C5H6ClN3O (Pnma)
functional: r2SCAN+rVV10
mean Bader charge (C): 0.94 e
mean Bader charge (H): 0.07 e
mean Bader charge (O): -1.15 e
mean Bader charge (N): -1.26 e
mean Bader charge (Cl): -0.17 e

CuCoLa3 (P-1)
functional: r²SCAN
mean Bader charge (La): 0.87 e
mean Bader charge (Co): -1.36 e
mean Bader charge (Cu): -1.26 e

LiSiSe2 (P-1)
functional: r²SCAN
mean Bader charge (Li): 0.91 e
mean Bader charge (Si): 1.63 e
mean Bader charge (Se): -1.27 e

ReKRbH9 (Pnma)
functional: r²SCAN
mean Bader charge (Rb): 0.83 e
mean Bader charge (K): 0.87 e
mean Bader charge (Re): 1.23 e
mean Bader charge (H): -0.33 e

CuK2CsS2 (Pnnm)
functional: r2SCAN+rVV10
mean Bader charge (Cs): 0.76 e
mean Bader charge (K): 0.80 e
mean Bader charge (Cu): 0.17 e
mean Bader charge (S): -1.26 e

Pt3Ni5 (Cmmm)
functional: r²SCAN
mean Bader charge (Ni): 0.32 e
mean Bader charge (Pt): -0.53 e

Sr6P2ON (C2/m)
functional: r2SCAN+rVV10
mean Bader charge (Sr): 1.33 e
mean Bader charge (P): -2.20 e
mean Bader charge (O): -1.55 e
mean Bader charge (N): -2.01 e

PdRh (R-3m)
functional: r²SCAN
mean Bader charge (Rh): 0.05 e
mean Bader charge (Pd): -0.05 e

NiCdRbCl6 (C2)
functional: r2SCAN+U+rVV10
mean Bader charge (Rb): 0.89 e
mean Bader charge (Cd): 1.22 e
mean Bader charge (Ni): 1.19 e
mean Bader charge (Cl): -0.55 e

Pd5IrSc6 (Cmmm)
functional: r²SCAN
mean Bader charge (Sc): 1.61 e
mean Bader charge (Ir): -2.12 e
mean Bader charge (Pd): -1.50 e

K3NaNp2Se6 (C2/m)
functional: r2SCAN+rVV10
mean Bader charge (K): 0.80 e
mean Bader charge (Na): 0.86 e
mean Bader charge (Np): 1.93 e
mean Bader charge (Se): -1.19 e

ordered CoAs0.25P0.75 (Pm)
functional: r²SCAN
mean Bader charge (Co): 0.23 e
mean Bader charge (As): -0.11 e
mean Bader charge (P): -0.27 e

Al6Ga2Ag3 (R-3m)
functional: r²SCAN
mean Bader charge (Ag): -0.72 e
mean Bader charge (Ga): -0.60 e
mean Bader charge (Al): 0.56 e

Al2AgLa6 (Immm)
functional: r²SCAN
mean Bader charge (La): 0.73 e
mean Bader charge (Ag): -1.70 e
mean Bader charge (Al): -1.35 e

Zn9Ni3Zr2 (C2/c)
functional: r²SCAN
mean Bader charge (Zr): 1.54 e
mean Bader charge (Ni): -0.56 e
mean Bader charge (Zn): -0.15 e

CrP4 (chromium tetraphosphide) (C2/c)
functional: r²SCAN
mean Bader charge (Cr): 0.97 e
mean Bader charge (P): -0.24 e

Pd2Cu3Ga8 (Cmmm)
functional: r²SCAN
mean Bader charge (Pd): -0.85 e
mean Bader charge (Cu): -0.27 e
mean Bader charge (Ga): 0.32 e

Ba2AlNbO6 (barium aluminum niobate) (R-3m)
functional: r²SCAN
mean Bader charge (Ba): 1.60 e
mean Bader charge (Al): 2.58 e
mean Bader charge (Nb): 2.78 e
mean Bader charge (O): -1.43 e

Ir3Y4 (R-3m)
functional: r²SCAN
mean Bader charge (Y): 1.60 e
mean Bader charge (Ir): -2.14 e

In2Zr5C3 (R-3m)
functional: r²SCAN
mean Bader charge (Zr): 1.69 e
mean Bader charge (In): -0.96 e
mean Bader charge (C): -2.17 e

ordered Mg0.25Cd0.75Br2 (R-3m)
functional: r2SCAN+rVV10
mean Bader charge (Mg): 1.71 e
mean Bader charge (Cd): 1.08 e
mean Bader charge (Br): -0.62 e

TiMoIr6 (P4/mmm)
functional: r²SCAN
mean Bader charge (Ti): 1.65 e
mean Bader charge (Mo): 1.25 e
mean Bader charge (Ir): -0.48 e

DyCu4Ag (F-43m)
functional: r²SCAN
mean Bader charge (Dy): 1.56 e
mean Bader charge (Cu): -0.29 e
mean Bader charge (Ag): -0.40 e

ordered ScTe0.25Se0.75 (Pmmm)
functional: r²SCAN
mean Bader charge (Sc): 1.55 e
mean Bader charge (Te): -1.43 e
mean Bader charge (Se): -1.59 e

Pd2Ca5Ge (I4/mcm)
functional: r²SCAN
mean Bader charge (Ca): 1.27 e
mean Bader charge (Pd): -1.86 e
mean Bader charge (Ge): -2.57 e

Zn2Cu4Y3 (C2/m)
functional: r²SCAN
mean Bader charge (Y): 1.68 e
mean Bader charge (Cu): -0.92 e
mean Bader charge (Zn): -0.68 e

Mg3PdZn2 (Cmmm)
functional: r²SCAN
mean Bader charge (Mg): 1.56 e
mean Bader charge (Pd): -2.03 e
mean Bader charge (Zn): -1.32 e

BaPd4BiAs2 (P4/mmm)
functional: r²SCAN
mean Bader charge (Ba): 1.38 e
mean Bader charge (Pd): -0.28 e
mean Bader charge (Bi): 0.53 e
mean Bader charge (As): -0.40 e

SnRhPd2 (P4/mmm)
functional: r²SCAN
mean Bader charge (Pd): -0.28 e
mean Bader charge (Rh): -0.30 e
mean Bader charge (Sn): 0.87 e

SnCu3La2 (Fmmm)
functional: r²SCAN
mean Bader charge (La): 1.48 e
mean Bader charge (Cu): -0.63 e
mean Bader charge (Sn): -1.07 e

Au5Ag4Mg (P4/mmm)
functional: r²SCAN
mean Bader charge (Mg): 1.64 e
mean Bader charge (Ag): 0.19 e
mean Bader charge (Au): -0.48 e

PbCa2Rb3Br9 (P-3m1)
functional: r2SCAN+rVV10
mean Bader charge (Rb): 0.90 e
mean Bader charge (Ca): 1.54 e
mean Bader charge (Pb): 1.22 e
mean Bader charge (Br): -0.78 e